Computed values

Compound; Space group; System; experimental value; Theory; Remark; Result
Sc4SiTe2Se; P2/m; -; -; r²SCAN; -; single-crystal elastic constant C46 16.1 GPa
La2AuSi2; C2/m; -; -; r²SCAN; -; "La 5d PDOS at EF (states/eV/La atom) 0.75; La 4f PDOS at EF (states/eV/La atom) 0.065; Au 5d PDOS at EF (states/eV/Au atom) 0.077; Si 3p PDOS at EF (states/eV/Si atom) 0.17"
Y2Ag3Au2; Cmmm; -; -; r²SCAN; -; heat of formation -0.5 eV per atom
HgMg4Te5; R3m; -; -; PET-MAD-S 1.6 (machine-learned potential); -; incompressibility 36 GPa
(010)-oriented Sc3FeC4 surface; Immm; 6.5 Å slab; bulk Sc3FeC4 (Immm): band gap = 0 eV (a metal, no gap); HSE; -; theoretical electronic band gap 0.0 eV
barite-type EuSO4; -; -; -; r²SCAN; -; "Vzz at the Eu nucleus 9.56 ×10²¹ V/m²; EFG asymmetry parameter η at the Eu site 0.80; Eu quadrupolar coupling constant CQ (absolute value) 209 MHz; highest ν_NQR(Eu) 57.1 MHz; Vzz at the S nucleus -0.59 ×10²¹ V/m²; EFG asymmetry parameter η at the S site 0.91"
corundum-type In2S3; -; S_i, under the most favorable growth conditions for the defect; -; r²SCAN with HSE06 band edges; further charges may be stable; "E_f(q = +4, EF = E_VBM) -1.57 eV; E_f(q = +3, EF = E_VBM) -1.00 eV; E_f(q = +2, EF = E_VBM) -0.39 eV; E_f(q = +1, EF = E_VBM) 0.77 eV; E_f(q = 0, EF = E_VBM) 1.74 eV"
Nb5Ir4Pt; P4/mmm; -; -; r²SCAN; metallic, and in good metals electrons carry most of the heat; "K/G 2.41; longitudinal sound velocity 5.29 km/s; transverse elastic wave velocity vt 2.73 km/s; average speed of sound 3.06 km/s; Debye temperature 362 K; minimum lattice thermal conductivity 0.95 W m-1 K-1"
La4Ni3Ag; Pmm2; -; -; r²SCAN; -; "5d orbital population per La atom (occupied states) 2.3; normalized first moment of the occupied La 5d projected density of states about EF -1.86 eV; 4f orbital population per La atom (occupied states) 0.2; normalized first moment of the occupied La 4f projected density of states about EF -1.53 eV; 3d orbital population per Ni atom (occupied states) 8.9; normalized first moment of the occupied Ni 3d projected density of states about EF -1.77 eV"
Ca2CuZn2P3; P6_3/mmc; Li_Zn, under the most favorable growth conditions for the defect; -; r²SCAN with HSE06 band edges; Its formation energy is below zero at every Fermi level, so either the crystal takes up this defect in bulk, or a competing phase that would limit it isn't listed; E_form (EF at midgap) -0.79 eV
Ba2BiSbO6; C2/m; Sn on Bi's site; -; DD-RSH-CAM; -; "ε(+1/-1) − Ev 2.51 eV; Ec − ε(+1/-1) 0.98 eV"
BaMgSbH; P3m1; -; -; AFQMC; -; E_coh per atom 3.071 eV per atom
Cd5TeSe4; P3m1; -; -; r²SCAN with spin–orbit coupling; The undoped crystal's own electrons and holes change the coefficient by 10 μV/K or more up to 10¹⁹ per cm³ at 600 K and up to 10¹⁹ at 900 K, and the second set's often at heavier doping and lower temperature too. Those values, of which some even have their sign reversed, hang on the gap, and on giving electrons and holes the same relaxation time. r2SCAN usually makes a gap too narrow. HSE06 gives these bands a gap of 0.58 eV; "intrinsic a-axis conductivity per unit relaxation time (σa/τ) at T = 300 K 0.011 ×10¹⁸ per Ω m s; intrinsic a-axis conductivity per unit relaxation time (σa/τ) at T = 600 K 0.22 ×10¹⁸ per Ω m s; intrinsic a-axis conductivity per unit relaxation time (σa/τ) at T = 900 K 0.73 ×10¹⁸ per Ω m s"
CaZnAsI; R-3m; -; -; HSE06+D3; -; lowest ω_opt(Γ) (< 0 if imaginary) 31.79 cm⁻¹
Rb2Hg2IrO6; P-1; -; -; r²SCAN; -; average electron effective mass 6.10 m_0
Zn2AuAlSe4; R-3m; -; -; r²SCAN; -; "modulus of rigidity 22 GPa; tensile modulus 60 GPa"